First-principles data

| compound | symmetry | system | theory | remark | result | observed |
|---|---|---|---|---|---|---|
| Sr2Pd3Ga4Si | P-4m2 | - | r2SCAN meta-GGA | - | CIELAB lightness L* 85; a* -6; colour coordinate b* 9; chroma C* 11 | - |
| TaMo7 | P4/mmm | - | rMGGAC | - | density of states within about 0.2 eV of the Fermi energy 0.486 states/eV per atom | - |
| hexagonal InGaO3 | P63/mmc | -2.25% uniaxial strain along [11-20] | DD-r²SCANH | - | computed lowest direct bandgap 4.660 eV | unstrained InGaO3 (β-Ga2O3 type, C2/m): band gap = 3.3 eV (approximate) |
| ZrS2 | I4/m | - | HISS | - | computed lowest direct bandgap 2.450 eV | - |
| Tb2SiCl2 | P-3m1 | N on Si's site | HSE06 hybrid DFT | 4f levels left out | E(+1/0) - E_VBM 0.19 eV; E_CBM - E(+1/0) 0.00 eV | - |
| RbNaCdO2 | C2/c | (001) surface, 9.6 Å film | DFT-LDA | - | computed lowest direct bandgap 1.134 eV | - |
| rutile SnO2 | - | defect pair of a Ga-for-Sn substitution and a Ga-for-Sn substitution | HSE06 hybrid DFT | the host may rearrange around Ga_Sn–Ga_Sn(+1) | E(+1/0) - E_VBM 0.30 eV; E_CBM - E(+1/0) 2.54 eV | - |
| RbTlGeSeS2 | C2/m | - | r²SCAN+rVV10 | - | electron density-of-states effective mass 1.9 m₀; effective density of states for electrons at room temperature 6.6e+19 cm^-3; energy offset of the second conduction band from the first 0.70 eV; valence-band hole effective mass 0.94 m₀; effective hole mass for density of states calculations 3.2 m₀; effective density of states in the valence band at room temperature 1.4e+20 cm^-3 | - |
| FeAs4 | C2/m | - | r²SCAN + SOC | The undoped crystal's own electrons and holes change the coefficient by 10 μV/K or more up to 10¹⁸ per cm³ at 300 K, up to 10¹⁹ at 600 K and up to 10²⁰ at 900 K, and the second set's often at heavier doping and lower temperature too. Those values hang on the gap, and on giving electrons and holes the same relaxation time. r2SCAN usually makes a gap too narrow. HSE06 gives these bands a gap of 0.66 eV | thermoelectric power of the undoped crystal at room temperature 162 μV K⁻¹; thermoelectric power of the undoped crystal at 600 K 103 μV K⁻¹; thermoelectric power of the undoped crystal at 900 K 38 μV K⁻¹ | - |
| KOCN | R3m | - | r2SCAN meta-GGA | - | valence-band separation Ev1 − Ev2 0.00 eV | - |
| Nb3GaSi | Cmmm | - | r2SCAN meta-GGA | - | average volume per atom 16 Å3/atom | - |
| La3CuGa10 | Pmmm | - | r2SCAN meta-GGA | - | principal EFG component Vzz at the Cu site -0.71 ×10²¹ V/m²; copper electric field gradient (EFG) asymmetry parameter 0.46; absolute value of eQV_zz/h at the copper nucleus 3.79 MHz; Cu NQR frequency ν_NQR (highest line) 1.96 MHz | - |
| NaCr2Cl6 | C2/m | - | r²SCAN + SOC | - | orbital magnetic moment of chromium with spins along the b axis -0.023 μ_B; orbital moment μL of Cr for spins parallel to [−0.80 0 1] -0.022 μ_B | - |
| Sb4O4TeS | Cmmm | - | r2SCAN meta-GGA | - | lowest optical phonon frequency at Γ (imaginary shown as negative) -133.8 cm^-1 | - |
| AgCuV2O4 | P-6m2 | - | HSE06 hybrid DFT | doubtful: it relaxed to a cell whose proportions differ from the given one's by over 8% | magnetization M 0.5 μB per atom | - |
| ordered Sr0.375Ca0.625 | P4mm | - | r2SCAN meta-GGA | - | atomisation energy per atom 1.96 eV atom⁻¹; ρ 2.01 g/cm3 | - |